Calculated properties

Within DFT-r2SCAN, osmium dioxide (C2/m) is found to have a magnetic moment of 0.00 μB/formula unit.
Within rev-vdW-DF2, olivine-type lithium cobalt phosphate (remark: other calculations of this phase find no net moment) is found to have a magnetic moment of 3.00 μB/formula unit.
Within DFT-r2SCAN, LiHgPO4 (P-421m) is found to have a magnetic moment of 0.00 μB/formula unit.
AuMnSi (F-43m) was studied in DFT-PBE (remark: another spin order may be lower), where its magnetic moment equals 4.00 μB/formula unit.
Ba4Pd11Cd2H2 (C2/m) was studied in DFT-PBEsol, where its magnetic moment equals 0.00 μB/formula unit.
NaCeNi2P2 (P-3m1) was studied in DFT-r2SCAN, where its magnetic moment equals 0.00 μB/formula unit.
Within r²SCAN0, Sr2CaF6 (Immm) is found to have a magnetic moment of 0.00 μB/formula unit.
Within HSE06+D3, Cu2MgGeTe4 (I-42m) is found to have a magnetic moment of 0.00 μB/formula unit.
CuCoNbO4 (P4122) was studied in PBE+U (remark: another spin order may be lower), where its magnetic moment equals 1.50 μB/formula unit.
Within DFT-PBEsol, TiB4 (Immm) is found to have a magnetic moment of 0.00 μB/formula unit.
Mg10V2O13 (P-1) was studied in DFT-r2SCAN, where its magnetic moment equals 0.00 μB/formula unit.
Within DFT-r2SCAN, La5Al2Ge (I4/mcm) is found to have a magnetic moment of 0.22 μB/formula unit.
Within WC, V2MnRu3 (P4/mmm) (remark: not the ground state) is found to have a magnetic moment of 4.28 μB/formula unit.
thortveitite-type manganese pyroarsenate was studied in HSE12 (remark: not the ground state), where its magnetic moment equals 10.00 μB/formula unit.
Within DFT-PBEsol, TiRuO4 (C2/m) (remark: another spin order may be lower) is found to have a magnetic moment of 1.99 μB/formula unit.
NaV2O5 (Pmmn) was studied in LAK (remark: other calculations of this phase find no net moment), where its magnetic moment equals 1.00 μB/formula unit.
Within DFT-r2SCAN, Sr3GeO (Pnma) is found to have a magnetic moment of 0.00 μB/formula unit.
Bi2InNbO7 (Imma) was studied in DFT-HSE06, where its magnetic moment equals 0.00 μB/formula unit.
Th2Bi2AsSe (P4mm) was studied in DFT-PBEsol, where its magnetic moment equals 0.00 μB/formula unit.
Within r²SCAN+U+rVV10, ZnMo2F12 (R-3) (remark: the magnetic order is undecided) is found to have a magnetic moment of 2.00 μB/formula unit.
Tl3TaS4 (Pmn21) was studied in DFT-PBE, where its magnetic moment equals 0.00 μB/formula unit.
IrCo2NiGa4 (R-3m) was studied in GAM (remark: other calculations of this phase find no net moment), where its magnetic moment equals 1.72 μB/formula unit.
Within DFT-r2SCAN, NaYMn2O6 (R32) is found to have a magnetic moment of 0.00 μB/formula unit.
Within r²SCAN+rVV10, MnFe2B4 (Immm) is found to have a magnetic moment of 0.00 μB/formula unit.